Calculated properties

Q: What does DFT (r2SCAN) give for Ti2Fe3Ge in R-3m?
A: The saturation magnetic polarisation J_s is 0.60 T and the spin polarization of the density of states at the Fermi level is 34 %.

Task: estimate the DFT (r2SCAN) result for TiCo6As4 in P-6m2.
Answer: saturation magnetic polarisation J_s 0.41 T and spin polarization of the density of states at the Fermi level 2 %

Task: estimate the r2SCAN+rVV10 result for Np(IO3)4 in P42/n.
Answer: saturation magnetic polarisation J_s 0.14 T

Q: What does DFT (r2SCAN) give for Ba2Zn2Ge in C2/m?
A: The saturation magnetic polarisation J_s is 0.013 T and the spin polarization of the density of states at the Fermi level is -12 %.

Task: estimate the DFT (r2SCAN) result for Ta3MnFe8 in R3m.
Answer: saturation magnetic polarisation J_s 1.45 T and spin polarization of the density of states at the Fermi level 12 %

Q: What does DFT (r2SCAN) give for Mn3Ta2S8 in Pbam?
A: The saturation magnetic polarisation J_s is 0.40 T and the spin polarization of the density of states at the Fermi level is -100 %.

Q: What does DFT (r2SCAN) give for Fe5Zn2B2 in Cmce?
A: The saturation magnetic polarisation J_s is 1.32 T and the spin polarization of the density of states at the Fermi level is -33 %.

Q: What does DFT (r2SCAN) give for Ba5PdN in C2/c?
A: The saturation magnetic polarisation J_s is 0.009 T and the spin polarization of the density of states at the Fermi level is -13 %.

Q: What does DFT (r2SCAN) give for Ti4VN in Cmc21?
A: The saturation magnetic polarisation J_s is 0.15 T and the spin polarization of the density of states at the Fermi level is -7 %.

Q: What does DFT (r2SCAN) give for Sc5Ga2Te in I4/mcm?
A: The saturation magnetic polarisation J_s is 0.21 T and the spin polarization of the density of states at the Fermi level is 71 %.

Q: What does DFT (r2SCAN) give for Na6SbF12 in R-3?
A: The saturation magnetic polarisation J_s is 0.043 T and the spin polarization of the density of states at the Fermi level is -100 %.

Task: estimate the r2SCAN+U result for NiMn7(PO4)12 in P1.
Answer: saturation magnetic polarisation J_s 0.075 T and spin polarization of the density of states at the Fermi level 100 %

Q: What does DFT (r2SCAN) give for TiV4Cr in P21/m?
A: The saturation magnetic polarisation J_s is 0.014 T and the spin polarization of the density of states at the Fermi level is 8 %.

Q: What does r2SCAN+rVV10 give for Tl3Ce2NpSe6 in C2/m?
A: The saturation magnetic polarisation J_s is 0.19 T.

Task: estimate the DFT (r2SCAN) result for BaEuCu2P2 in P-3m1.
Answer: saturation magnetic polarisation J_s 0.64 T and spin polarization of the density of states at the Fermi level 67 %

Task: estimate the r2SCAN+rVV10 result for C12H14CoN4O6 in P-1.
Answer: saturation magnetic polarisation J_s 0.10 T

Q: What does DFT (r2SCAN) give for PdNb3S6 in R-3?
A: The saturation magnetic polarisation J_s is 0.020 T and the spin polarization of the density of states at the Fermi level is 2 %.

Task: estimate the DFT (r2SCAN) result for Fe7GaAl4 in P-3m1.
Answer: saturation magnetic polarisation J_s 1.29 T

Task: estimate the DFT (r2SCAN) result for CrFeCo14 in P4/mmm.
Answer: saturation magnetic polarisation J_s 1.64 T and spin polarization of the density of states at the Fermi level -68 %

Q: What does DFT (r2SCAN) give for Ni15AlSn4 in P4/mmm?
A: The saturation magnetic polarisation J_s is 0.070 T and the spin polarization of the density of states at the Fermi level is -50 %.

Q: What does r2SCAN+rVV10 give for Tl2Y2PaS6 in C2/m?
A: The saturation magnetic polarisation J_s is 0.037 T.

Q: What does DFT (r2SCAN) give for Fe2Rh3Pd3 in Pmmm?
A: The saturation magnetic polarisation J_s is 1.01 T and the spin polarization of the density of states at the Fermi level is 19 %.

Q: What does DFT (r2SCAN) give for Mn6CoNi in P4/mmm?
A: The saturation magnetic polarisation J_s is 0.80 T and the spin polarization of the density of states at the Fermi level is -69 %.

Q: What does r2SCAN+rVV10 give for Mn2TiTe6 in C2/m?
A: The saturation magnetic polarisation J_s is 0.30 T and the spin polarization of the density of states at the Fermi level is 67 %.

Q: What does r2SCAN+U give for bunsenite (nickelous oxide)?
A: The saturation magnetic polarisation J_s is 0.00 T and the magnetic energy difference ΔE = E_other − E_FM (lowest-energy other order) is -109.6 meV per magnetic atom.

Q: What does DFT (r2SCAN) give for Na3MnPu2S6 in C2/m?
A: The saturation magnetic polarisation J_s is 0.61 T and the spin polarization of the density of states at the Fermi level is 100 %.

Task: estimate the r2SCAN+U result for Rb3Sr2PuO6 in C2/m.
Answer: saturation magnetic polarisation J_s 0.16 T

Q: What does DFT (r2SCAN) give for La4Ir2F in Fd-3m?
A: The saturation magnetic polarisation J_s is 0.044 T and the spin polarization of the density of states at the Fermi level is 15 %.

Q: What does DFT (r2SCAN) give for ScHfNb in P4/nmm?
A: The saturation magnetic polarisation J_s is 0.037 T and the spin polarization of the density of states at the Fermi level is 8 %.

Task: estimate the r2SCAN+rVV10 result for Ba2TeBr2F in Ibam.
Answer: saturation magnetic polarisation J_s 0.006 T and spin polarization of the density of states at the Fermi level -52 %

Q: What does r2SCAN+U+rVV10 give for RbBe2MnCl8 in P-1?
A: The saturation magnetic polarisation J_s is 0.17 T.

Task: estimate the DFT (r2SCAN) result for V2CrRu3 in Cmmm.
Answer: saturation magnetic polarisation J_s 0.53 T and spin polarization of the density of states at the Fermi level 67 %